DFT results

PBEsol gives CaScAu (P-62m) a cell volume of 214.0 Å³, a number of formula units Z of 3 and a volume per atom of 23.78 Å³.
PET-OMAD-S (machine-learned potential) predicts that rutile (TiO2) has a cell volume of 61.89 Å³ and a number of atoms in the cell of 6.
r2SCAN+U gives Rb2AgCu2F7 (rubidium silver copper fluoride) (No. 139) a cell volume (24 atoms) of 356.6 Å³.
PET-OMAD-S (machine-learned potential) gives Hf2SiGe (No. 123) a cell volume (4 atoms) of 75.70 Å³ and a volume per atom of 18.93 Å³.
PBE predicts that B1 KBr has a cell volume (8 atoms) of 300.6 Å³.
r2SCAN+rVV10 predicts that BiPO4 (No. 141) has a cell volume of 310.6 Å³ and a number of formula units Z of 4.
SevenNet-l3i5 (machine-learned potential) predicts that Sn3SbO4F3 (R3) has a cell volume (hexagonal axes, 33 atoms) of 670.8 Å³.
r2SCAN gives GaAl2P2As (No. 119) a cell volume of 254.1 Å³, a number of formula units Z of 2 and a volume per atom of 21.17 Å³.
r2SCAN predicts that Ca3Co5Al2Si5 (calcium cobalt aluminum silicide) (No. 25) has a cell volume (15 atoms) of 233.2 Å³ and a volume per atom of 15.55 Å³.
Stillinger-Weber (force field) predicts that Cd3HgSSe3 (Pm) has a cell volume of 216.4 Å³ and a number of formula units Z of 1.
MACE-MPA-0 (machine-learned potential) predicts that HfAuN (hafnium gold nitride) (No. 139) has a cell volume (Z = 4) of 193.7 Å³.
rev-vdW-DF2 gives AlBAs2 (No. 38) a cell volume of 173.6 Å³ and a number of formula units Z of 2.
r2SCAN+rVV10 predicts that RbAgZrTe3 (rubidium silver zirconium telluride) (No. 11) has a cell volume of 385.1 Å³ and a number of formula units Z of 2.
PET-MAD-S 1.6 (machine-learned potential) predicts that the Au-Ag compound Au2Ag3 (No. 166) has a cell volume (hexagonal axes, 15 atoms) of 263.2 Å³ and a volume per atom of 17.55 Å³.
PBEsol gives Mg4ZnSTe4 (No. 1) a cell volume of 298.1 Å³ and a number of formula units Z of 1.
r2SCAN+rVV10 gives Cr2SnTe5 (chromium tin telluride) (No. 11) a cell volume (Z = 2) of 452.3 Å³ and a volume per atom of 28.27 Å³.
PBEsol gives Sc2Al4As5Se (No. 5) a cell volume of 455.9 Å³ and a number of atoms in the cell of 24.
PBEsol predicts that CuSnSbSe3 (No. 11) has a cell volume of 285.6 Å³ and a number of atoms in the cell of 12.
MACE-MPA-0 (machine-learned potential) gives ZrTiNbN3 (zirconium titanium niobium nitride) (No. 44) a cell volume (Z = 2) of 131.9 Å³ and a volume per atom of 10.99 Å³.
r2SCAN+rVV10 predicts that MgZn2Te3 (I-4m2) has a cell volume (Z = 2) of 357.7 Å³ and a volume per atom of 29.81 Å³.
r2SCAN gives the Ca-Zn-Al compound CaZnAl (No. 12) a cell volume of 257.9 Å³ and a number of formula units Z of 4.
PBE gives NiAs-type MnSb (P63/mmc) a cell volume of 81.32 Å³, a number of formula units Z of 2 and a volume per atom of 20.33 Å³.
HSE06 predicts that Na4(O2)3 (No. 9) has a cell volume (40 atoms) of 512.0 Å³.
PBEsol gives the Pt-Zn compound PtZn (No. 59) a cell volume (Z = 2) of 57.07 Å³.